Task: estimate the r2SCAN result for Ca4Hf4O11 (Pm).
Answer: vibrational entropy at 50 K 28 J/(mol K), vibrational entropy at 100 K 112 J/(mol K), vibrational entropy at 200 K 285 J/(mol K), vibrational entropy at 298 K 428 J/(mol K), vibrational entropy at 600 K 722 J/(mol K) and vibrational entropy at 1000 K 954 J/(mol K)

Q: What does PBEsol+DMFT give for PdNi2In (P4/mmm) (-1% biaxial strain in the (001) plane)?
A: The γ_el is 28.272 mJ/(mol K²).

Q: What does r2SCAN give for Ba₃SrPd (Pm-3m, no. 221)?
A: The E_hull is 34 meV per atom, the E_coh is 2.66 eV atom⁻¹, the total DOS at the Fermi energy is 0.77 per eV per atom, the bare linear specific-heat coefficient γ_b is 9.10 mJ/(mol K²) and the density ρ is 3.83 g/cm^3.

Task: estimate the r2SCAN+rVV10 result for SrGa₂Te₂Se₂ (Cccm, no. 66).
Answer: isochoric heat capacity C_V at T = 50 K 76.3 J/(mol K), isochoric heat capacity C_V at T = 100 K 128.8 J/(mol K), isochoric heat capacity C_V at T = 200 K 159.6 J/(mol K), isochoric heat capacity C_V at T = 298 K 167.3 J/(mol K), isochoric heat capacity C_V at T = 600 K 172.9 J/(mol K) and isochoric heat capacity C_V at T = 1000 K 174.3 J/(mol K)

Task: estimate the r2SCAN result for Rb₅SiO₄(OH) (C2/m, no. 12).
Answer: vibrational entropy at 50 K 56 J/(mol K), vibrational entropy at 100 K 146 J/(mol K), vibrational entropy at 200 K 277 J/(mol K), vibrational entropy at 298 K 368 J/(mol K), vibrational entropy at 600 K 551 J/(mol K) and vibrational entropy at 1000 K 695 J/(mol K)

Q: What does r2SCAN give for CaCd₂In (Cmcm, no. 63)?
A: The E_hull is 10 meV per atom, the E_coh is 2.04 eV atom⁻¹, the total DOS at the Fermi energy is 0.30 per eV per atom, the bare linear specific-heat coefficient γ_b is 2.84 mJ/(mol K²) and the density ρ is 6.27 g/cm^3.

Task: estimate the r2SCAN result for IrAl₃ (P6₃/mmc, no. 194).
Answer: specific heat capacity at room temperature 0.327 J/g·K and electronic part of the specific heat 0.4 J/(mol K)

Q: What does r2SCAN+rVV10 give for Sn4Se3S2 (C2/m)?
A: The E_hull is 73 meV per atom, the E_coh is 3.54 eV atom⁻¹, the total DOS at the Fermi energy is 0.34 per eV per atom, the bare linear specific-heat coefficient γ_b is 7.20 mJ/(mol K²), the density ρ is 5.42 g/cm^3 and the formation energy with SOC is -0.411 eV atom⁻¹.